{"formula": "ZrSn2", "sg": "I4/mcm", "xc": "r2SCAN", "unit cell volume (12 atoms) [Å³]": 322.2, "volume per atom [Å³]": 26.85}
{"formula": "Hf4RuN4", "sg": "I4/m", "xc": "MACE-MPA-0 (machine-learned potential)", "unit cell volume [Å³]": 224.6, "number of formula units Z": 2, "volume per atom [Å³]": 12.48}